Calculated properties

| formula | space group | functional | σ_abs/V for a small spherical nanoparticle in water at λ = 400–700 nm [μm²/μm³] | σ_abs/V for a small spherical nanoparticle in water at λ = 700–1350 nm [μm²/μm³] |
|---|---|---|---|---|
| hexagonal Sc₄AuC₂Bi | No. 187 | r²SCAN | 14 | 8.3 |
| CaAu2SnGe | P4/nmm | r²SCAN | 17 | 7.4 |